Calculated properties

NaLiHgGeSe4 (I-4) | r2SCAN+rVV10 | pressure derivative of the average refractive index (dn/dP) 15.87 10⁻³ per GPa | largest stress-optical coefficient 151 per TPa | largest longitudinal-mode acousto-optic figure of merit 32.65 10⁻¹⁵ s³/kg | maximum Brillouin figure of merit n⁷p²/(ρv) 454.5 10⁻⁹ m² s/kg